r2SCAN run on Ca2NpIr3 in R-3m finished: magnetic moment at the Ca site = 0.04 μ_B, magnetic moment at the Np site = 2.62 μ_B, magnetic moment at the Ir site = -0.15 μ_B